| crystal | symmetry | functional | volume of the conventional unit cell (Z = 3) [Å³] |
|---|---|---|---|
| SrMgCu | P-62m | r2SCAN meta-GGA | 231.8 |